First-principles data

[r2SCAN+rVV10] C6H13NO3 in #2: 2p orbital population per C atom (occupied states) = 2.7, DOS-weighted average of E − E_VBM over occupied C 2p states = -5.02 eV, 1s orbital population per H atom (occupied states) = 0.6, DOS-weighted average of E − E_VBM over occupied H 1s states = -5.18 eV, 2p orbital population per O atom (occupied states) = 4.7, DOS-weighted average of E − E_VBM over occupied O 2p states = -2.79 eV
[r2SCAN+rVV10] C14H13BN6ORuS in #2: 3p orbital population per S atom (occupied states) = 3.7, DOS-weighted average of E − E_VBM over occupied S 3p states = -4.48 eV
[r2SCAN+rVV10] GaZnAgTe3 in #8: 4d orbital population per Ag atom (occupied states) = 9.9, DOS-weighted average of E − E_VBM over occupied Ag 4d states = -4.15 eV, 3d orbital population per Zn atom (occupied states) = 10, DOS-weighted average of E − E_VBM over occupied Zn 3d states = -7.51 eV, 4s orbital population per Ga atom (occupied states) = 1.2, DOS-weighted average of E − E_VBM over occupied Ga 4s states = -7.64 eV
[DFT (r2SCAN)] ZnAcCsO3 in #11: 5p orbital population per Cs atom (occupied states) = 5.9, DOS-weighted average of E − E_VBM over occupied Cs 5p states = -7.60 eV, 3d orbital population per Zn atom (occupied states) = 9.9, DOS-weighted average of E − E_VBM over occupied Zn 3d states = -5.01 eV, 6d orbital population per Ac atom (occupied states) = 1.2, DOS-weighted average of E − E_VBM over occupied Ac 6d states = -1.64 eV
[DFT (r2SCAN)] Sn2PO4Cl in #40: 5s orbital population per Sn atom (occupied states) = 1.8, DOS-weighted average of E − E_VBM over occupied Sn 5s states = -4.15 eV, 5p orbital population per Sn atom (occupied states) = 1.0, DOS-weighted average of E − E_VBM over occupied Sn 5p states = -3.99 eV, 3p orbital population per P atom (occupied states) = 1.1, DOS-weighted average of E − E_VBM over occupied P 3p states = -6.74 eV
[DFT (r2SCAN)] Pt3Ba6Sb in #11: 5p orbital population per Sb atom (occupied states) = 4.8, occupied Sb 5p band centre relative to EF = -1.62 eV
[DFT (r2SCAN)] ZrSr2O4 in #55: 4d orbital population per Zr atom (occupied states) = 1.8, DOS-weighted average of E − E_VBM over occupied Zr 4d states = -2.38 eV, 2p orbital population per O atom (occupied states) = 5.2, DOS-weighted average of E − E_VBM over occupied O 2p states = -1.38 eV
[r2SCAN+rVV10] SrSb2S4 in #63: 5s orbital population per Sb atom (occupied states) = 1.9, DOS-weighted average of E − E_VBM over occupied Sb 5s states = -8.46 eV, 5p orbital population per Sb atom (occupied states) = 2.3, 3p orbital population per S atom (occupied states) = 4.8, DOS-weighted average of E − E_VBM over occupied S 3p states = -3.03 eV
[r2SCAN+rVV10] C14H8F16I2N2 in P-1: 5p orbital population per I atom (occupied states) = 4.9, DOS-weighted average of E − E_VBM over occupied I 5p states = -0.37 eV, 2p orbital population per F atom (occupied states) = 5.2, DOS-weighted average of E − E_VBM over occupied F 2p states = -5.52 eV
[DFT (r2SCAN)] Al6Ga12Zn in #148: 3p orbital population per Al atom (occupied states) = 2.0, occupied Al 3p band centre relative to EF = -4.33 eV
[DFT (r2SCAN)] Sn2Au4K in #120: 5p orbital population per Sn atom (occupied states) = 3.0, occupied Sn 5p band centre relative to EF = -3.41 eV
[r2SCAN+U] Np3CdRb4O12 in #229: 5f orbital population per Np atom (occupied states) = 3.6, DOS-weighted average of E − E_VBM over occupied Np 5f states = -1.41 eV, 2p orbital population per O atom (occupied states) = 4.7, DOS-weighted average of E − E_VBM over occupied O 2p states = -1.98 eV
[r2SCAN+U] RhFe2O6 in #136: 3d orbital population per Fe atom (occupied states) = 5.6, occupied Fe 3d band centre relative to EF = -6.29 eV, 4d orbital population per Rh atom (occupied states) = 6.7, occupied Rh 4d band centre relative to EF = -4.21 eV, 2p orbital population per O atom (occupied states) = 4.9, occupied O 2p band centre relative to EF = -3.53 eV
[r2SCAN+rVV10] Ba2SbCl in #62: 3p orbital population per Cl atom (occupied states) = 5.8, DOS-weighted average of E − E_VBM over occupied Cl 3p states = -5.28 eV
[DFT (r2SCAN)] GaZn3Hf2 in #25: 4p orbital population per Ga atom (occupied states) = 2.9, occupied Ga 4p band centre relative to EF = -3.29 eV
[r2SCAN+rVV10] PaY3Rb4Se8 in #166: 4p orbital population per Rb atom (occupied states) = 6.0, occupied Rb 4p band centre relative to EF = -12.86 eV, 4d orbital population per Y atom (occupied states) = 1.8, 6d orbital population per Pa atom (occupied states) = 2.3, 5f orbital population per Pa atom (occupied states) = 1.9, occupied Pa 5f band centre relative to EF = -1.11 eV